{"formula": "Ta4Be2C5", "sg": "P-3m1", "xc": "r2SCAN, from the Fermi surface", "average plasma frequency [eV]": 4.68}
{"formula": "LuPt2Ga2", "sg": "P-3m1", "xc": "r2SCAN, from the Fermi surface", "average plasma frequency [eV]": 5.25}